Calculated properties

LaRu2Sb2 (space group I4/mmm) by r²SCAN -> electric field gradient V$_{zz}$ at La -6.18 ×10²¹ V/m², η of the EFG at La 0.00, size of the La NMR quadrupolar coupling C$_{Q}$ 30.8 MHz, highest-frequency La NQR line 6.60 MHz, electric field gradient V$_{zz}$ at Ru -2.13 ×10²¹ V/m², η of the EFG at Ru 0.00
Zn$_{3}$PdY$_{3}$Ge$_{2}$ (space group P-62m) by r²SCAN -> electric field gradient V$_{zz}$ at Y -2.21 ×10²¹ V/m², η of the EFG at Y 0.59, electric field gradient V$_{zz}$ at Pd 1.69 ×10²¹ V/m², η of the EFG at Pd 0.00, size of the Pd NMR quadrupolar coupling C$_{Q}$ 27.0 MHz, highest-frequency Pd NQR line 8.11 MHz
MnK$_{3}$BrF$_{6}$ (space group P4/mbm) by r2SCAN+U -> electric field gradient V$_{zz}$ at Mn -1.00 ×10²¹ V/m², η of the EFG at Mn 0.74, size of the Mn NMR quadrupolar coupling C$_{Q}$ 7.94 MHz, highest-frequency Mn NQR line 2.19 MHz, electric field gradient V$_{zz}$ at Br -0.189 ×10²¹ V/m², η of the EFG at Br 0.00
K$_{2}$Hg$_{3}$V$_{2}$O$_{10}$H$_{2}$ (space group C2/m) by r²SCAN -> electric field gradient V$_{zz}$ at K -1.32 ×10²¹ V/m², η of the EFG at K 0.79, size of the K NMR quadrupolar coupling C$_{Q}$ 1.92 MHz, highest-frequency K NQR line 1.05 MHz, electric field gradient V$_{zz}$ at V -3.90 ×10²¹ V/m², η of the EFG at V 0.37
Co$_{10}$TiB$_{3}$ (space group Fm-3m) by r²SCAN -> electric field gradient V$_{zz}$ at Ti 0.00 ×10²¹ V/m², electric field gradient V$_{zz}$ at B 0.16 ×10²¹ V/m², η of the EFG at B 0.00, size of the B NMR quadrupolar coupling C$_{Q}$ 0.158 MHz, highest-frequency B NQR line 0.079 MHz
Zn$_{2}$PdRh (space group P4/mmm) by r²SCAN -> electric field gradient V$_{zz}$ at Rh -1.64 ×10²¹ V/m², η of the EFG at Rh 0.00, electric field gradient V$_{zz}$ at Pd 2.50 ×10²¹ V/m², η of the EFG at Pd 0.00, size of the Pd NMR quadrupolar coupling C$_{Q}$ 39.9 MHz, highest-frequency Pd NQR line 12.0 MHz
Hf5SnSb2 (space group I4/mcm) by r²SCAN -> electric field gradient V$_{zz}$ at Sn 12.7 ×10²¹ V/m², η of the EFG at Sn 0.00, electric field gradient V$_{zz}$ at Sb 15.6 ×10²¹ V/m², η of the EFG at Sb 0.39, size of the Sb NMR quadrupolar coupling C$_{Q}$ 205 MHz, highest-frequency Sb NQR line 59.9 MHz
PdSbSe$_{4}$ (space group C2/m) by r2SCAN+rVV10 -> electric field gradient V$_{zz}$ at Sb 3.98 ×10²¹ V/m², η of the EFG at Sb 0.78, size of the Sb NMR quadrupolar coupling C$_{Q}$ 52.2 MHz, highest-frequency Sb NQR line 14.3 MHz
Cs2ZnPdCl6 (space group I4/mmm) by r2SCAN+rVV10 -> electric field gradient V$_{zz}$ at Cs -0.49 ×10²¹ V/m², η of the EFG at Cs 0.00, size of the Cs NMR quadrupolar coupling C$_{Q}$ 0.041 MHz, highest-frequency Cs NQR line 0.009 MHz, electric field gradient V$_{zz}$ at Zn -13.5 ×10²¹ V/m², η of the EFG at Zn 0.00
Rb2HfS4 (space group Pbca) by r2SCAN+rVV10 -> electric field gradient V$_{zz}$ at Hf 14.3 ×10²¹ V/m², η of the EFG at Hf 0.64, size of the Hf NMR quadrupolar coupling C$_{Q}$ 1163 MHz, highest-frequency Hf NQR line 238 MHz
PdRhSrGe$_{2}$ (space group P4/nmm) by r²SCAN -> electric field gradient V$_{zz}$ at Sr 0.17 ×10²¹ V/m², η of the EFG at Sr 0.00, size of the Sr NMR quadrupolar coupling C$_{Q}$ 1.25 MHz, highest-frequency Sr NQR line 0.209 MHz, electric field gradient V$_{zz}$ at Rh 1.07 ×10²¹ V/m², η of the EFG at Rh 0.00
PdLa$_{2}$Te (space group Cmcm) by r2SCAN+rVV10 -> electric field gradient V$_{zz}$ at Pd -6.53 ×10²¹ V/m², η of the EFG at Pd 0.42, size of the Pd NMR quadrupolar coupling C$_{Q}$ 104 MHz, highest-frequency Pd NQR line 30.3 MHz, electric field gradient V$_{zz}$ at Te -2.25 ×10²¹ V/m², η of the EFG at Te 0.99